DFT results

crystal  symmetry  system  functional  remark  result  lab value
Sc$_{2}$Se$_{3}$  Fddd  -  HSE06 hybrid DFT  -  computed E$_{g}$ 1.5 eV  band gap = 2.13 eV
RbSm2CuSe4  Cmcm  -  r²SCAN+rVV10  -  barycentre of the filled part of the Se 4p band referenced to the valence band edge E$_{v}$ -2.65 eV  -
RuO$_{2}$ deposited on InAlAs$_{2}$ (110)  -  -  r²SCAN with HSE06 band edges  this method failed a lab check: a barrier's change between two contacts on one III–V crystal; this method failed a lab check: a barrier's change between two nitrides or other such compounds on Si or Ge  Schottky barrier height for electrons 0.756 eV; Schottky barrier height for holes 0.604 eV  -
Sr$_{2}$Pd$_{3}$InGa$_{4}$  P$\bar{4}$m2  -  r2SCAN meta-GGA  -  volume-normalized absorption cross section of a small nanosphere in water (400–700 nm) 30 μm²/μm³; volume-normalized absorption cross section of a small nanosphere in water (700–1350 nm) 4.4 μm²/μm³  -
MgTe  P4$_{2}$/mnm  -  r²SCAN+rVV10  without LO-TO splitting  highest Γ-point phonon frequency 279 cm^-1  -
Sn$_{2}$Ge$_{3}$SSe$_{4}$  R3m  -  HSE06 hybrid DFT  -  formation enthalpy -0.2 eV/atom  -
InSiSe$_{3}$  P$\bar{3}$1m  -  r²SCAN+rVV10  -  B/G 1.76; longitudinal sound velocity v$_{L}$ 3.37 km/s; transverse acoustic velocity 1.92 km/s; Debye sound velocity v$_{D}$ 2.13 km/s; characteristic Debye temperature Θ 217 K; minimum lattice contribution to the thermal conductivity 0.47 W/(m K)  -
NaAg$_{2}$TiF$_{7}$  Cm  -  DFT (PBEsol)  -  arithmetic mean of the Voigt and Reuss shear moduli 14.01 GPa; Young's modulus E in the Hill approximation 37.82 GPa; highest Γ-point phonon frequency of the simulation cell 535.1 cm^-1; ν$_{VRH}$ 0.350; polycrystalline longitudinal elastic wave velocity v$_{l}$ 3.538 km/s; isotropic aggregate V$_{S}$ 1.698 km/s  -
Sc$_{3}$SeS$_{3}$  Cm  wavelength: 1000, thickness: 10  r2SCAN meta-GGA  -  lowest principal plasma energy 0.89 eV; middle principal plasma frequency normalised by the highest 0.76; reflectivity at 1000 nm 27 %; −ε$_{1}$/ε$_{2}$ at 1000 nm 0.00; CIE 1976 lightness (L*) 52; a* -2  -
TiMo6Al  C2/m  neutral Mo vacancy (next to 3 Al, 10 Mo and 1 Ti), 24-atom cell, from the pure elements  MS1  doubtful: it includes the strain energy of another functional's geometry  ΔE$_{f}$ 3.2 eV  -
Mg$_{2}$PaNpO$_{8}$  Cmmm  -  r2SCAN meta-GGA  -  energy above the convex hull 58 meV atom⁻¹; cohesive energy E$_{c}$ 6.16 eV/atom; theoretical density 7.02 g/cm^3; DFT+SOC formation energy -3.124 eV/atom  -
Zr2CuAs2  P63/mmc  -  DFT-LDA  -  volume per atom 17 Å³/atom  -
Zn(C2H7ON4)(PO4)  P21/c  -  r²SCAN+U, scaled to measurement  -  r²SCAN+U emission energy E$_{em}$ of Mn²⁺ 1.97 eV  -
VFeO$_{3}$  R3  -  DFT (PBEsol)  -  minimum optical phonon frequency ω$_{min}$ at the Γ point (imaginary modes negative) 121.0 cm^-1  -
Mg$_{2}$Pd$_{3}$In (02$\bar{2}$1)  R$\bar{3}$m  -  r2SCAN meta-GGA  -  surface energy 1.0 J/m²  -
CsLiHgF$_{6}$  P312  -  r2SCAN meta-GGA  -  computed E$_{g}$ 0.0 eV  -